First-principles data

| formula | symmetry | theory | result |
|---|---|---|---|
| hexagonal RhIr | #187 | HSE06 | unit cell volume 27.50 Å³; number of atoms in the cell 2; volume per atom 13.75 Å³ |
| cubic InTi7 | #225 | PET-MAD-S 1.6 (machine-learned potential) | unit cell volume (32 atoms) 563.9 Å³ |
| tetragonal CuRuFeMnTi2 | #129 | r2SCAN | unit cell volume (Z = 2) 163.8 Å³; volume per atom 13.65 Å³ |
| orthorhombic SnGeCSi5 | #38 | PET-OMat-S (machine-learned potential) | unit cell volume 295.5 Å³; number of formula units Z 2; volume per atom 18.47 Å³ |